First-principles data

Formula; Space group; Theory; Cell volume [Å³]; Number of formula units Z
Cs₂SeCl₆ (cesium hexachloroselenate); Fm3̄m; PET-OMat-S (machine-learned potential); 1211; 4